Computed values

r2SCAN shifted to the HSE06 gap run on NaTb(SO₄)₂·H₂O (P3₁21) finished: refractive index at 589 nm (E ⊥ c) = 1.61, refractive index at 589 nm for light polarized along c = 1.65